First-principles data

## triclinic Y6PdBr10 (space group P-1)
r2SCAN+rVV10 results
effective mass of electrons: 0.66 mₑ

## orthorhombic Ca2CdN (space group Cmcm)
r2SCAN results
average volume per atom: 21.9 Å³ per atom

## interface between crystalline Pt3Ta and a-Al2O3, with 7 interfacial O atoms per nm²
r2SCAN results
remark: a learned potential made the glass; this method failed its lab check
effective metal work function: 5.985 eV

## monoclinic La2NiSnO6 (space group P2_1/c)
r2SCAN+U results
bandgap pressure coefficient α_P: 7.3 meV/GPa
theoretical ∂E_g/∂(ln V): -1.15 eV
theoretical V(∂E_g^dir/∂V): -1.12 eV
d ln M/d ln V: 0.01
inverse volume compressibility: 158 GPa

## monoclinic BaCu2MnCl8 (space group C2/m)
r2SCAN+U+rVV10 results
average Ba Bader charge: 1.65 e
average Cu Bader charge: 0.99 e
average Mn Bader charge: 1.50 e
average Cl Bader charge: -0.64 e

## hexagonal BaZn (space group P6_3/mmc)
the learned potential PET-MAD, at its own relaxed structure and not DFT's results
V_0 (MLIP-relaxed structure): 34.47 Å³ per atom
formation energy from a machine learning potential at its own optimized geometries: -0.199 eV per atom
MLIP energy above competing phases (MLIP-relaxed structures): -10 meV per atom

## tetragonal LaSc2Cu (space group P4mm)
r2SCAN results
lowest zone-center optical phonon frequency (negative if imaginary): 74.70 cm-1

## Ca3Si4 (space group P63/m)
r2SCAN shifted to the HSE06 gap results
theoretical excess of the optical onset over the energy gap: 0.13 eV
E_onset (direct absorption, α = 10/μm): 1.17 eV
α_dir(589 nm): 51 per μm
η_max of an ideal 0.5 μm thick solar cell (direct transitions only): 21.3 %

## NaPbO(AsO4) (space group C2/c)
r2SCAN results
As 4p electron count per atom (filled states): 1.2
occupied As 4p band centre relative to the VBM: -4.23 eV
O 2p electron count per atom (filled states): 4.9
occupied O 2p band centre relative to the VBM: -1.89 eV

## alpha-quartz GeO2 (space group P3121), F on O's site next to a vacancy of O
r2SCAN results
complex binding energy for F_O^{+} + V_O^{0} -> (F_O–V_O)^{+} (positive if bound): 0.35 eV
complex binding energy for F_O^{-} + V_O^{0} -> (F_O–V_O)^{-} (positive if bound): 0.55 eV

## rhombohedral MgCoFe4O8 (space group R3m)
r2SCAN+U results
mean Mg Bader volume: 4.4 Å^3
mean Co Bader volume: 10.9 Å^3
mean Fe Bader volume: 8.0 Å^3
mean O Bader volume: 12.7 Å^3

## tetragonal ZrTiPd2Si2 (space group P-4m2)
N12 results
lowest zone-center optical phonon frequency (negative if imaginary): 117.9 cm-1